r²SCAN+rVV10 predicts that iron diselenide (001) [Pnnm] covered by lithium cobalt oxide (0001) [R-3m] has a work of separation of 0.707 J/m², a shortest distance across of 2.68 Å and an interface dipole of -2.68 eV.
r²SCAN+rVV10 gives zinc telluride (100) [F-43m] covered by AlO2H(100) [Pnma] a work of separation of 0.503 J/m², a shortest distance across of 2.10 Å and an interface dipole of -0.972 eV.